compound  symmetry  theory  result
InGa3P3Sb  P3m1, #156  HSE06 hybrid DFT  cell volume V 190.0 Å³; number of atoms in the cell 8
Cs2InTlH6  Fm-3m, #225  MACE-MPA-0 (machine-learned potential)  cell volume V 792.9 Å³; number of atoms in the cell 40
ScNiAs  F-43m, #216  r2SCAN meta-GGA  cell volume V 194.4 Å³; number of atoms in the cell 12
Nb2MoRu  Fm-3m, #225  DFT (PBEsol)  cell volume V (16 atoms) 253.3 Å³
Sc4SiSe2  Cmcm  r2SCAN meta-GGA  cell volume V (28 atoms) 590.5 Å³; volume per atom 21.09 Å³
LaRhAsO  P4/nmm, #129  DFT (PBE)  cell volume V 147.1 Å³; number of atoms in the cell 8
Zr4TaN4  I4/m  r2SCAN+rVV10  cell volume V 231.5 Å³; number of formula units Z 2
Ti2Ni3Bi3  C2/m, #12  r2SCAN+rVV10  cell volume V 618.2 Å³; number of formula units Z 4
RbAsF4  C2, #5  DFT (PBEsol)  cell volume V (Z = 2) 227.2 Å³
Hf2BiAs  R-3m, #166  PET-MAD-S 1.6 (machine-learned potential)  cell volume V (hexagonal axes) 270.0 Å³; number of atoms in the cell 12
GeSi3C3Sn  Pmm2, #25  DFT (PBE)  cell volume V (Z = 1) 110.5 Å³
Gd12Ru2Cu3Ag2  Imm2, #44  r2SCAN meta-GGA  cell volume V (Z = 2) 980.4 Å³; volume per atom 25.80 Å³
Heusler MnCo2Si  -  MACE-MPA-0 (machine-learned potential)  cell volume V 176.2 Å³; number of formula units Z 4; volume per atom 11.01 Å³
Ga3Al2P2N3  R3m, #160  r2SCAN meta-GGA  cell volume V (hexagonal axes) 433.4 Å³; number of atoms in the cell 30
Cu2HgGeTe3Se  Cm, #8  r2SCAN+rVV10  cell volume V (Z = 2) 428.8 Å³; volume per atom 26.80 Å³
Sr3Mg2P4  C2/m, #12  MACE-MPA-0 (machine-learned potential)  cell volume V 442.7 Å³; number of atoms in the cell 18